Calculated properties

band alignment in G0W0 (on r2SCAN's bands) gives the LaTaO4(010) surface (space group P2/c) a surface ionisation energy by G0W0 at the most stable face of 8.28 eV and a surface electron affinity by G0W0 at the most stable face of 2.12 eV.